1. NbMoS4 (niobium molybdenum sulfide) [P-6m2, #187]: LDA unit cell volume 105.3 Å³, number of formula units Z 1
2. Co4AlGe [P-6m2]: PBE unit cell volume (Z = 1) 69.80 Å³
3. SnGe4Si [I-4m2, #119]: HSE06 unit cell volume 290.6 Å³, number of formula units Z 2, volume per atom 24.22 Å³
4. Y-Co-Al compound Y3Co13Al2 [Cmmm, #65]: r²SCAN unit cell volume 513.7 Å³, number of formula units Z 2
5. IrSe2 (iridium diselenide) [Pnma, #62]: HSE06 unit cell volume (Z = 8) 466.6 Å³
6. FeAl4N5 (iron aluminum nitride) [I-4, #82]: r²SCAN unit cell volume (20 atoms) 213.4 Å³, volume per atom 10.67 Å³
7. rutile tantalum dioxide [P42/mnm, #136]: PBE unit cell volume 70.67 Å³, number of atoms in the cell 6
8. Bi2SnO2F4 [Cmcm, #63]: PBE unit cell volume 610.2 Å³, number of atoms in the cell 36
9. LuCr3B4O12 [R32, #155]: PBE+U unit cell volume (hexagonal axes) 598.2 Å³, number of atoms in the cell 60, volume per atom 9.970 Å³
10. Hf6BSb2 [P-62m, #189]: r²SCAN unit cell volume 177.4 Å³, number of formula units Z 1
11. In8AlGaSb10 [Cm]: PBE unit cell volume 1392 Å³, number of formula units Z 2
12. W-Ir compound WIr [P4/mmm, #123]: r²SCAN unit cell volume 29.76 Å³, number of atoms in the cell 2